At the r2SCAN+rVV10 with HSE06 band edges level, a missing Se atom in AgRbSe4 (P212121, #19) (site 4a at 0.13 0.68 0.62) (remark: further charges may be stable) shows a unpaired electrons (charge 0) of 0.00, a unpaired electrons (charge -1) of 1 and a unpaired electrons (charge -2) of 0.00.

At the DD-RSH-CAM level, a missing Sn atom in antifluorite dimagnesium stannide (remark: further charges may be stable) shows a transition level above valence band (+2/+1) of 0.06 eV, a transition level below conduction band (+2/+1) of 0.03 eV, a transition level above valence band (+1/0) of 0.09 eV and a transition level below conduction band (+1/0) of 0.00 eV.

At the r²SCAN level, BaPtTeO6 (P312) shows a rms displacement along one axis at 0 K (Ba) of 0.038 Å, a rms displacement along one axis at 0 K (Pt) of 0.027 Å, a rms displacement along one axis at 0 K (Te) of 0.029 Å and a rms displacement along one axis at 0 K (O) of 0.056 Å.

According to HSE06, a Sn substitutional on Si in amorphous SiN (atomic ratio Si:N = 42.9:57.1) (remark: this method missed its lab check in oxides; a learned potential made the glass; only 3 of 6 sites gave a value) has a standard deviation over sites of the vertical level above valence band (charge 0 to -1) of 0.45 eV.

At the PBEsol level, Zn5Au (P-62m, #189) (at 10 GPa) shows a volume of 13.3 Å³/atom.

According to r²SCAN, AlGaAuNb (Pmmm, #47) has a field gradient Vzz (Nb) of 1.60 ×10²¹ V/m², a field gradient's asymmetry (Nb) of 0.47, a quadrupole coupling size (Nb) of 12.4 MHz, a highest NQR line (Nb) of 2.03 MHz, a field gradient Vzz (Ga) of 9.61 ×10²¹ V/m² and a field gradient's asymmetry (Ga) of 0.11.

According to r²SCAN, ZnCoZr (Imma, #74) has a density of 7.80 g/cm³, an energy above competing phases of 75 meV/atom, a cohesive energy of 4.20 eV/atom and a states at Fermi level of 0.66 per eV per atom.

At the HSE06 + SOC level, Bi2CaO4 (Imma, #74) shows a undoped Seebeck coefficient (900 K) of -136 μV/K.

At the HSE06 level, Sc4PtCo2Ga (R-3m) shows a density of states within about 0.2 eV of the Fermi level of 0.390 states/eV per atom, a spin polarisation near the Fermi level of 14.48 % and a largest spin moment on one atom of 1.843 μB.

According to an estimate of Eu²⁺'s light (r2SCAN+U ΔSCF and a learned potential's force constants), calcium dioxide (I4/mmm, #139) has an estimated Stokes shift of Eu²⁺ of 0.62 eV and an estimated width of Eu²⁺'s emission band at 300 K of 372 meV.

According to r²SCAN, Sc3CuSi2 (Pnma) has a density of 3.83 g/cm³, an energy above competing phases of 30 meV/atom, a cohesive energy of 4.92 eV/atom and a states at Fermi level of 0.58 per eV per atom.

According to r2SCAN+U, CuCr4O12 (C2) has a plasma frequency of 0.29 eV, a rms Fermi velocity of 1.29 ×10⁵ m/s, a resistivity times mean free path of 903 ×10⁻¹⁶ Ω m², a lowest plasma frequency of 0.15 eV, a highest plasma frequency of 0.37 eV and a resistivity times mean free path along best axis of 634 ×10⁻¹⁶ Ω m².

According to r²SCAN, GaCo2MnN (P4/mmm, #123) has a mean Bader charge (Mn) of 0.85 e, a mean Bader charge (Co) of 0.29 e, a mean Bader charge (Ga) of 0.01 e and a mean Bader charge (N) of -1.44 e.

At the r²SCAN level, GaIr4Sr2Si3 (P-4m2, #115) shows a field gradient Vzz (Sr) of 2.42 ×10²¹ V/m², a field gradient's asymmetry (Sr) of 0.31, a quadrupole coupling size (Sr) of 17.8 MHz, a highest NQR line (Sr) of 2.95 MHz, a field gradient Vzz (Ga) of -1.73 ×10²¹ V/m² and a field gradient's asymmetry (Ga) of 0.00.

According to r²SCAN, the (0001) surface of AgMn3Cr8S16 (R3m) (ending in Cr over Ag) has a work function of 3.38 eV.

At the r2SCAN+rVV10 with HSE06 band edges level, the YPO4(100)/SrIn2P2(0001) heterojunction shows a valence offset (film less substrate) of -4.50 eV and a conduction offset (film less substrate) of 2.37 eV.